Formula; Symmetry; Method; Remark; Result
S5 Se2 Te1 Zr4; P3m1, trigonal; rev-vdW-DF2; -; "unit-cell volume 286.6 Å³; number of formula units Z 1"
indium antimonide; P-6m2, hexagonal; PBEsol; -; cell volume V (2 atoms) 52.07 Å³
Ba1 Li4 Sb2; R-3m, rhombohedral; r²SCAN; -; "volume of the unit cell (hexagonal axes) 521.4 Å³; number of formula units Z 3"
C4 Hf1 Nb1 Ta6; Cm, monoclinic; r²SCAN; -; cell volume (Z = 2) 338.8 Å³
La1 Pd2 Sb2 Sr1; P-3m1, trigonal; PBEsol+U; -; "volume of the conventional unit cell (6 atoms) 153.6 Å³; volume per atom 25.61 Å³"
Mo1 P2 V1; Pmc2₁, orthorhombic; r²SCAN; -; "cell volume (8 atoms) 112.3 Å³; volume per atom 14.04 Å³"
BaAgI5Br; P1; PBEsol; -; "unit cell volume 344.4 Å³; number of atoms in the cell 8"
Co1 Hf1 Mn1 Pt1; Pmmm, orthorhombic; MACE-MPA-0 (machine-learned potential); -; unit cell volume (4 atoms) 59.12 Å³
Li8 Mg7 O16 Rb8 Ti1; P1, triclinic; r²SCAN; -; "volume of the unit cell 580.4 Å³; number of formula units Z 1"
WAu4; I4/mmm; SevenNet-l3i5 (machine-learned potential); doubtful: it relaxed to a cell whose proportions differ from the given one's by over 8%; "unit cell volume (Z = 2) 176.1 Å³; volume per atom 17.61 Å³"
paracostibite (cobalt antimony sulfide); -; r²SCAN; -; "cell volume 403.7 Å³; number of atoms in the cell 24"
Al1 S1 Sb1 Zn1; R3m, rhombohedral; r2SCAN+rVV10; -; "conventional cell volume (hexagonal axes, 12 atoms) 292.6 Å³; volume per atom 24.38 Å³"
Ag2 Cd1 S1 Si1 Te3; Cm, monoclinic; HSEsol; -; "unit cell volume 447.0 Å³; number of atoms in the cell 16; volume per atom 27.94 Å³"
Ge1 Hf4 O16 Si1 Sn2; P-4m2, tetragonal; r²SCAN; -; volume of the unit cell (24 atoms) 291.1 Å³
C₁₂H₁₂CdN₁₀O₂; P2₁/c, monoclinic; r2SCAN+rVV10; -; volume of the conventional unit cell (74 atoms) 706.0 Å³
ZrNbIr10; C2/m; PBEsol; -; "unit cell volume 352.1 Å³; number of formula units Z 2; volume per atom 14.67 Å³"
Al1 Cu2 Ga1 O4; P-3m1, trigonal; LDA+U; -; "unit-cell volume 81.19 Å³; number of formula units Z 1"
CsCl-type LaCd; Pm-3m, cubic; BEEF-vdW; -; "unit-cell volume 62.34 Å³; number of atoms in the cell 2"
Al3PAs2; P3m1; PET-MAD-S 1.6 (machine-learned potential); -; "volume of the conventional unit cell 265.2 Å³; number of formula units Z 2"
Li2 Mg1 O4 Ti1; I-4m2, tetragonal; r²SCAN; -; "conventional cell volume (16 atoms) 141.8 Å³; volume per atom 8.860 Å³"
Cu1 Hf3 O1; Cmcm, orthorhombic; r²SCAN; -; "unit-cell volume (20 atoms) 315.0 Å³; volume per atom 15.75 Å³"
Sn1 Y1 Zn1; P6₃/mmc, hexagonal; r²SCAN; -; "cell volume 278.2 Å³; number of atoms in the cell 12"
GeSi2; I41/amd; Tersoff (force field); -; cell volume V (12 atoms) 250.2 Å³
Ge2 Hf1 Nb1 Pt2; Pmn2₁, orthorhombic; PBEsol; -; cell volume (12 atoms) 192.7 Å³
Al4 Sc1 Ta2; I4/mmm, tetragonal; r²SCAN; -; unit cell volume (14 atoms) 247.0 Å³
LiSrP; P63/mmc; r2SCAN+rVV10; -; "unit cell volume 131.9 Å³; number of atoms in the cell 6"
tetragonal Zr₂Fe; -; MACE-MPA-0 (machine-learned potential); -; "conventional cell volume 222.6 Å³; number of formula units Z 4; volume per atom 18.55 Å³"
As1 H1 Zr1; P-6m2, hexagonal; r²SCAN; -; volume of the unit cell (3 atoms) 41.73 Å³
CsLu7S11; Cmce; LAK; -; "unit cell volume (Z = 8) 3929 Å³; volume per atom 25.85 Å³"
CoCu; P4/nmm; PET-OMat-S (machine-learned potential); -; "volume of the conventional unit cell 45.37 Å³; number of formula units Z 2; volume per atom 11.34 Å³"
K3Ag3As2; R-3m; PBEsol; -; "unit cell volume (hexagonal axes, Z = 3) 642.8 Å³; volume per atom 26.78 Å³"
C₈H₁₂MgN₂O₈; P2₁/c, monoclinic; r2SCAN+rVV10; -; "unit cell volume 497.9 Å³; number of formula units Z 2"